Calculated properties

DFT (r2SCAN) predicts that Y8CAs3S3 (R-3m) has an interband ε2 (0.5 eV) of 35, an interband ε2 (0.75 eV) of 13, an interband ε2 (1 eV) of 5.1, an interband ε2 (1.25 eV) of 5.0, an interband ε2 (1.5 eV) of 4.8 and an interband ε2 (2 eV) of 3.1.

DFT (r2SCAN) gives monoclinic ordered Ti2Te2.5S0.5 (C2/m, no. 12) an interband ε2 (0.5 eV) of 23, an interband ε2 (0.75 eV) of 19, an interband ε2 (1 eV) of 27, an interband ε2 (1.25 eV) of 30, an interband ε2 (1.5 eV) of 23 and an interband ε2 (2 eV) of 14.

DFT (r2SCAN) predicts that tetragonal Mg (I4/mmm, no. 139) has an interband ε2 (3 eV) of 1.9 and an interband ε2 (5 eV) of 0.37.

DFT (r2SCAN) gives D023 Al3Ti an interband ε2 (0.5 eV) of 20, an interband ε2 (0.75 eV) of 27, an interband ε2 (1 eV) of 32, an interband ε2 (1.25 eV) of 26, an interband ε2 (1.5 eV) of 29 and an interband ε2 (2 eV) of 28.

DFT (r2SCAN) predicts that Y2ScAgC (P4/mmm) has an interband ε2 (3 eV) of 11 and an interband ε2 (5 eV) of 6.0.

DFT (r2SCAN) gives rhombohedral InZn3Sc4 (R-3m, no. 166) an interband ε2 (0.5 eV) of 18, an interband ε2 (0.75 eV) of 7.5, an interband ε2 (1 eV) of 9.3, an interband ε2 (1.25 eV) of 22, an interband ε2 (1.5 eV) of 25 and an interband ε2 (2 eV) of 19.

DFT (r2SCAN) predicts that orthorhombic PdIrMg4La2 (Amm2, no. 38) has an interband ε2 (0.5 eV) of 63, an interband ε2 (0.75 eV) of 47, an interband ε2 (1 eV) of 28, an interband ε2 (1.25 eV) of 25, an interband ε2 (1.5 eV) of 23 and an interband ε2 (2 eV) of 18.

DFT (r2SCAN) predicts that tetragonal Al2InMg9 (P4/mmm, no. 123) has an interband ε2 (0.5 eV) of 83, an interband ε2 (0.75 eV) of 28, an interband ε2 (1 eV) of 67, an interband ε2 (1.25 eV) of 64, an interband ε2 (1.5 eV) of 26 and an interband ε2 (2 eV) of 18.

DFT (r2SCAN) gives rhombohedral Mg2SbN (R-3m, no. 166) an interband ε2 (0.5 eV) of 0.23, an interband ε2 (0.75 eV) of 1.7, an interband ε2 (1 eV) of 3.6, an interband ε2 (1.25 eV) of 2.8, an interband ε2 (1.5 eV) of 2.0 and an interband ε2 (2 eV) of 9.5.

DFT (r2SCAN) gives monoclinic ordered Hf0.5Zr0.5Si (P21/m, no. 11) an interband ε2 (3 eV) of 15 and an interband ε2 (5 eV) of 12.

r2SCAN+rVV10 predicts that orthorhombic In3SbS2 (Pmn21, no. 31) has an interband ε2 (3 eV) of 13 and an interband ε2 (5 eV) of 7.0.

DFT (r2SCAN) gives hexagonal MoVN2 (P63/mmc, no. 194) an interband ε2 (0.5 eV) of 46, an interband ε2 (0.75 eV) of 36, an interband ε2 (1 eV) of 30, an interband ε2 (1.25 eV) of 27, an interband ε2 (1.5 eV) of 25 and an interband ε2 (2 eV) of 15.

DFT (r2SCAN) gives tetragonal CuPdLaGe2 (I-4m2, no. 119) an interband ε2 (3 eV) of 11 and an interband ε2 (5 eV) of 9.1.

DFT (r2SCAN) gives orthorhombic Os4CaSi2 (Cmmm, no. 65) an interband ε2 (0.5 eV) of 1.7, an interband ε2 (0.75 eV) of 4.3, an interband ε2 (1 eV) of 13, an interband ε2 (1.25 eV) of 18, an interband ε2 (1.5 eV) of 17 and an interband ε2 (2 eV) of 23.

DFT (r2SCAN) gives orthorhombic Pt3Fe2Ti (Pmmm, no. 47) an interband ε2 (0.5 eV) of 48, an interband ε2 (0.75 eV) of 35, an interband ε2 (1 eV) of 24, an interband ε2 (1.25 eV) of 26, an interband ε2 (1.5 eV) of 29 and an interband ε2 (2 eV) of 32.

DFT (r2SCAN) gives Cu8Ag (I4/mmm) an interband ε2 (3 eV) of 6.4 and an interband ε2 (5 eV) of 6.7.

DFT (r2SCAN) predicts that Sc5Ga4Al (P4/mmm) has an interband ε2 (0.5 eV) of 18, an interband ε2 (0.75 eV) of 17, an interband ε2 (1 eV) of 23, an interband ε2 (1.25 eV) of 38, an interband ε2 (1.5 eV) of 39 and an interband ε2 (2 eV) of 27.

DFT (r2SCAN) predicts that Ca2MgPt4Sn3 (P-4m2) has an interband ε2 (0.5 eV) of 92, an interband ε2 (0.75 eV) of 50, an interband ε2 (1 eV) of 29, an interband ε2 (1.25 eV) of 21, an interband ε2 (1.5 eV) of 17 and an interband ε2 (2 eV) of 8.3.

r2SCAN+rVV10 predicts that monoclinic Y2LaCaAs4 (P2/m, no. 10) has an interband ε2 (3 eV) of 5.7 and an interband ε2 (5 eV) of 8.8.

DFT (r2SCAN) gives Ni4PtZn5 (P4/mmm) an interband ε2 (0.5 eV) of 38, an interband ε2 (0.75 eV) of 23, an interband ε2 (1 eV) of 22, an interband ε2 (1.25 eV) of 22, an interband ε2 (1.5 eV) of 20 and an interband ε2 (2 eV) of 13.

DFT (r2SCAN) predicts that orthorhombic Pd4RhLa (Cmmm, no. 65) has an interband ε2 (3 eV) of 14 and an interband ε2 (5 eV) of 7.7.

DFT (r2SCAN) gives Mg3NiIr2In3 (P-62m) an interband ε2 (3 eV) of 12 and an interband ε2 (5 eV) of 5.9.

DFT (r2SCAN) gives tetragonal ordered BaZn2Ge1.5Si0.5 (P-4m2, no. 115) an interband ε2 (3 eV) of 20 and an interband ε2 (5 eV) of 7.2.

DFT (r2SCAN) gives orthorhombic Rh2Mg2B (Cmmm, no. 65) an interband ε2 (3 eV) of 9.6 and an interband ε2 (5 eV) of 7.0.